Simulation summary

rhombohedral Cu2NiMn3O8 (R-3m) by r2SCAN => total magnetic moment per formula unit 7.0 μB
L12 Fe3Pt by PBEsol => total magnetic moment 7.89 μB per formula unit
tetragonal Li4Ir2GaPb (I-42d) by PBE => net moment m per formula unit 0.00 μ_B
hexagonal Th6PtAu2 (P-62m) by r2SCAN => magnetic moment 0.00 μB/formula unit
tetragonal KMnSe2 (I-4m2) by PBEsol+SOC => total spin moment 4.00 μB per formula unit
orthorhombic AlNbO3 (Pmn2_1) by r2SCAN => magnetic moment 0.00 μB/formula unit
monoclinic SrMoF6 (C2) by LDA (remark: another spin order may be lower) => net magnetisation 2.0 μB per formula unit
tetragonal Mn6GeSi (P4/mmm) by r2SCAN => net moment 2.2 μB/formula unit
BaLaMnRuO6 (I-4) by HSE06 (remark: another spin order may be lower) => magnetic moment per formula unit 6.0 μB
orthorhombic MnAg5 (Cmmm) by LDA (remark: another spin order may be lower) => total magnetic moment per formula unit 4.23 μB
Na2Mn2AsSb (P4mm) by PBEsol => total magnetic moment 0.00 μB/formula unit
rhombohedral RbGdO2 (R-3m) by HSE06 => magnetic moment per formula unit 0.00 μB
tetragonal Ti5Ni15B (P4/mmm) by PBE (remark: another spin order may be lower) => net moment 0.55 μB/formula unit
monoclinic IrTeI (P2_1/m) by optB88-vdW => net moment per formula unit 0.00 μB
rhombohedral Rb4CaCl6 (R-3c) by r2SCAN+rVV10 => net magnetic moment 0.00 μB per formula unit
monoclinic In2V2O7 (C2/m) by r2SCAN => magnetic moment per formula unit 2.00 μB
monoclinic Li2MnSnCl8 (P2/m) by r2SCAN+U+rVV10 => magnetic moment 0.00 μB/formula unit
orthorhombic In2CuMnS4 (Fmm2) by HSE06 (remark: another spin order may be lower) => magnetic moment 4.40 μB/formula unit
trigonal Er2CF2 (P-3m1) by PBEsol (remark: another spin order may be lower) => magnetic moment 6.0 μB per formula unit
rhombohedral Mg6Bi3As (R-3) by r2SCAN => magnetic moment per formula unit 0.00 μB
LiNiRhF6 (P42nm) by r2SCAN+U => net moment m per formula unit 0.00 μ_B
cubic Rb2CrF6 (Fm-3m) by r2SCAN+U (remark: the magnetic order is undecided) => net moment per formula unit 2.00 μB
tetragonal FeIrNi (I4mm) by PBEsol (remark: another spin order may be lower) => total spin moment per formula unit 2.71 μB
triclinic Li7NbO6 (P1) by r2SCAN => magnetic moment 0.00 μB per formula unit